formula	symmetry	system	functional	remark	result
TiSnSSe3	Cm	-	rev-vdW-DF2	-	density of states within about 0.2 eV of the Fermi level 0.295 states/eV per atom
orthorhombic MoAu	Cmme	-	DFT-LDA	-	density of states within about 0.2 eV of the Fermi level 0.675 states/eV per atom; mean Fermi velocity 5.295 10⁵ m/s
Pt2ZnCu5	I4/mmm	-	r2SCAN meta-GGA	-	density of states within about 0.2 eV of the Fermi level 0.217 states/eV per atom
cubic USb (001)	Fm-3m	9.1 Å thick film	rMS-RPBEl	-	density of states within about 0.2 eV of the Fermi level 1.776 states/eV per atom; spin polarisation near the Fermi level 80.18 %; largest spin moment on one atom 2.498 μB
trigonal Ge4SiC	P3m1	(0001)-plane biaxial strain: -3%	SG4	-	density of states within about 0.2 eV of the Fermi level 0.266 states/eV per atom; energy relative to the unstrained cell 15.53 meV/atom; mean in-plane stress, positive in tension -3.626 GPa
cubic MoAl	Fd-3m	-	HSE06 hybrid DFT	-	density of states within about 0.2 eV of the Fermi level 0.169 states/eV per atom
hexagonal WTiRu6	P-6m2	-	HSE06 hybrid DFT	-	density of states within about 0.2 eV of the Fermi level 0.866 states/eV per atom
HfNbCSn	-	thin (10-10)-oriented layer, ca. 8 Å thick, outermost tin exchanged for lead	HSE06 hybrid DFT	-	density of states within about 0.2 eV of the Fermi level 0.496 states/eV per atom
cubic Mg6Si2N (111)	Fm-3m	19.5 Å thick film	BEEF-vdW	-	density of states within about 0.2 eV of the Fermi level 0.317 states/eV per atom
tetragonal BaFe2SnO6	P4/mmm	-	rSCAN	doubtful	density of states within about 0.2 eV of the Fermi level 0.349 states/eV per atom
Hf2NbCN	R3m	-	SCAN+rVV10	-	density of states within about 0.2 eV of the Fermi level 0.225 states/eV per atom
A15 Nb3Ir	-	(001)-plane biaxial strain: +0.5%	AM05	-	density of states within about 0.2 eV of the Fermi level 0.672 states/eV per atom; energy relative to the unstrained cell 1.282 meV/atom; mean in-plane stress, positive in tension 2.574 GPa
AgInS2	P3m1	-	DFT (PBEsol)	-	density of states within about 0.2 eV of the Fermi level 0.177 states/eV per atom
monoclinic Hf3PTe3 (010)	P21/m	5.7 Å thick film	HSE06 hybrid DFT	-	density of states within about 0.2 eV of the Fermi level 0.260 states/eV per atom
Zr2Ta3Cr	R-3m	-	HSE06 hybrid DFT	-	density of states within about 0.2 eV of the Fermi level 0.772 states/eV per atom
monoclinic NbWS4	Cm	ultrathin sheet, 1-layer	r2SCAN+D3(BJ)	-	density of states within about 0.2 eV of the Fermi level 0.404 states/eV per atom
hexagonal InSH	P-6m2	-	DFT (PBEsol)	-	density of states within about 0.2 eV of the Fermi level 0.308 states/eV per atom; mean Fermi velocity 5.498 10⁵ m/s
tetragonal RuNiZn2	P4/mmm	in the unit cell of FeNiZn2	DFT (PBEsol)	-	density of states within about 0.2 eV of the Fermi level 0.835 states/eV per atom; mean Fermi velocity 3.693 10⁵ m/s
TaWC2	-	thin (11-20)-oriented layer, ca. 7 Å thick, outermost tantalum exchanged for molybdenum	HSE06 hybrid DFT	-	density of states within about 0.2 eV of the Fermi level 0.416 states/eV per atom
orthorhombic Fe2PtPd	Cmmm	-	HSE06 hybrid DFT	-	density of states within about 0.2 eV of the Fermi level 0.393 states/eV per atom; spin polarisation near the Fermi level -53.18 %; largest spin moment on one atom 3.522 μB
rhombohedral Sc2SiTe	R-3m	(10-10)-plane biaxial strain: +2%, cell clamped out of plane	WC	-	density of states within about 0.2 eV of the Fermi level 0.208 states/eV per atom; mean Fermi velocity 5.264 10⁵ m/s
tetragonal AgBiSTe	P4/nmm	-	r2SCAN meta-GGA	-	density of states within about 0.2 eV of the Fermi level 0.103 states/eV per atom
Co2GaGe2	P-3m1	-	HSE12s+SOC	-	density of states within about 0.2 eV of the Fermi level 0.225 states/eV per atom
tetragonal Mo2IrRh	P4/mmm	(001)-plane biaxial strain: +1.6%	DFT (PBEsol)	-	density of states within about 0.2 eV of the Fermi level 0.522 states/eV per atom; mean Fermi velocity 6.838 10⁵ m/s; energy relative to the unstrained cell 11.91 meV/atom; mean in-plane stress, positive in tension 8.413 GPa